Calculated properties

crystal & space group & functional & volume of the conventional unit cell (Z = 2) [Å³] & volume per atom [Å³] \\
\hline
MgPb2S3 & Immm & PBEsol & 277.1 & 23.09 \\